Simulation summary

orthorhombic Mg₂Pd₃Si [Cmmm]; DFT (r2SCAN); imaginary part of the dielectric constant due to interband transitions at 3 eV: 7.5; imaginary part of the dielectric constant due to interband transitions at 5 eV: 6.0
rhombohedral ZnScGaO₄ [R3m], free carriers (electrons); r2SCAN + spin-orbit coupling; absolute Seebeck coefficient S(T = 300 K) at doping level N = 1e+18 cm⁻³: -364 μV/K; absolute Seebeck coefficient S(T = 300 K) at doping level N = 1e+19 cm⁻³: -178 μV/K; absolute Seebeck coefficient S(T = 300 K) at doping level N = 1e+20 cm⁻³: -52 μV/K
CsTlCaBr6 [P312]; r2SCAN+rVV10 shifted to the HSE06 gap; RI at 589 nm (polarization ⊥ c): 1.93; n (E ∥ c, λ = 589 nm): 1.88
AuSn(0001) (P6₃/mmc)/AlGaN₂(100) (Pmc2₁) [wurtzite (11-20)]; r2SCAN+rVV10 (remark: this method failed a lab check: work of separation); separation work: 1.47 J/m²
orthorhombic Cs₂CuVS₄ [Fddd]; r2SCAN+rVV10; hole mass along the a-axis: 0.91 m_0; effective mass of holes in the b direction: 5.0 m_0; hole effective mass along c: 43 m_0
monoclinic AlNbO₄ [P2/c], free carriers (electrons); r2SCAN + spin-orbit coupling; absolute Seebeck coefficient S(T = 300 K) at doping level N = 1e+18 cm⁻³: -623 μV/K; absolute Seebeck coefficient S(T = 300 K) at doping level N = 1e+19 cm⁻³: -426 μV/K; absolute Seebeck coefficient S(T = 300 K) at doping level N = 1e+20 cm⁻³: -238 μV/K; absolute Seebeck coefficient S(T = 300 K) at doping level N = 1e+21 cm⁻³: -108 μV/K
tetragonal WSi₂, (001) surface plane, terminated by Si over W; DFT (r2SCAN); change in distance of the outermost Si atoms from the slab midplane on relaxation: -0.07 angstrom
Sc2CoNi2 [Immm]; DFT (r2SCAN); 3d orbital population per Sc atom (occupied states): 1.9; occupied Sc 3d band center relative to the Fermi level: -2.18 eV; 3d orbital population per Co atom (occupied states): 7.7; occupied Co 3d band center relative to the Fermi level: -2.66 eV; 3d orbital population per Ni atom (occupied states): 8.8; occupied Ni 3d band center relative to the Fermi level: -2.40 eV
Rh2FeGa [P4/mmm]; DFT (PBEsol); near-Fermi-level density of states (DOS, window half-width ≈ 0.4 eV): 0.752 states/eV per atom; spin polarization near the Fermi level: -62.50 %; largest normal-mode wavenumber at the simulation cell's Brillouin-zone center: 262.8 cm-1; maximum site-projected spin moment: 3.159 μB
tetragonal Ba₂O(O₂) [P4/nmm]; DFT (r2SCAN); net magnetization: 0.00 μB/atom
triclinic BiSe₂ [P1̄]; HSE06+D3 (remark: doubtful); theoretical VBM–CBM gap: 1.13 eV
orthorhombic ordered Cd₀.₅Zn₀.₅O [Pna2₁], point defect Al_Zn; r2SCAN with HSE06 band edges (remark: further charges may be stable; Its formation energy is below zero at every Fermi level, so either the crystal takes up this defect in bulk, or a competing phase that would limit it isn't listed); (+/0) thermodynamic transition level above the valence band edge: 1.58 eV; (+/0) thermodynamic transition level below the conduction band edge: 0.02 eV
tetragonal SrCuBi [P4/nmm]; LDA (VWN); near-Fermi-level density of states (DOS, window half-width ≈ 0.4 eV): 0.183 states/eV per atom
tetragonal Li₅Ca₃Zn₂ [P4/mbm]; DFT (r2SCAN); density: 1.93 g/cm^3; E_hull (compound itself excluded from the hull): 22 meV per atom; E_coh per atom: 1.79 eV per atom; D(EF): 0.58 per eV per atom
triclinic NaPuSn₂Br₈ [P1̄]; r2SCAN+rVV10; formation energy from the elements: -1.31 eV per atom
perovskite YGaO₃ [Pnma], point defect Mg_Y; r2SCAN with HSE06 band edges; spectral width of the emission at T = 300 K (e⁻ capture, initial q = 0): 0.71 eV